Computed values

crystal	symmetry	case	theory	ε_static as supplied to AMSET	effective polar optical phonon energy ħω_po [meV]
CuAuO2	P21/c	temperature: 600, bands: hse06, carriers: electrons, doping: 19	phonons at Γ and the response to a field (r²SCAN+U)	14.8	22
Cd1 Se8 Zn7	F-43m, cubic	-	phonons at Γ and the response to a field (r²SCAN)	9.6	30
Ba2 Hg1 Te3	Pnma, orthorhombic	temperature: 900, bands: hse06, carriers: holes, doping: 19	phonons at Γ and the response to a field (r²SCAN)	16.4	15
Cs2 Se3 Si1	C2/m, monoclinic	-	phonons at Γ and the response to a field (r²SCAN+rVV10)	7.0	13
Ag1 Cu1 Si1 Te3	Cc, monoclinic	temperature: 600, bands: hse06, carriers: electrons, doping: 19	phonons at Γ and the response to a field (r²SCAN)	13.0	24
La3Au3Sb4	I-43d	temperature: 900, carriers: holes, doping: 19	phonons at Γ and the response to a field (r²SCAN+rVV10)	27.9	14
AgAuSiSe3	Cc	temperature: 600, bands: hse06, carriers: electrons, doping: 19	phonons at Γ and the response to a field (r²SCAN)	9.5	17
Cd2 K3 O6 Sb1	C2/m, monoclinic	temperature: 300, bands: hse06, carriers: electrons, doping: 19	phonons at Γ and the response to a field (r²SCAN)	10.1	50